First-principles data

| Formula | Symmetry | Functional | Result |
|---|---|---|---|
| MgScCu₂ | Fm3̄m, cubic | HSE06 hybrid DFT | lowest zone-center optical phonon frequency (negative if imaginary) 92.05 1/cm |
| Nb₅Ga₂Sb | I4/mcm, tetragonal | r2SCAN meta-GGA | Nb 4d electron count per atom (filled states) 4.3; band center ε_4d − EF of occupied Nb states -2.15 eV; Ga 4s electron count per atom (filled states) 1.0; band center ε_4s − EF of occupied Ga states -7.26 eV; Ga 4p electron count per atom (filled states) 2.3; band center ε_4p − EF of occupied Ga states -2.97 eV |